When Zr5AgSn3 in P63/mcm is calculated with r2SCAN, the highest phonon frequency is 237 cm-1, the mean phonon frequency is 136 cm-1, the Debye temperature of the mean phonon frequency is 261 K, the widest phonon gap is 0 cm-1, the zero point energy is 25.3 meV/atom and the isochoric specific heat at 298 K is 0.234 J/(g K).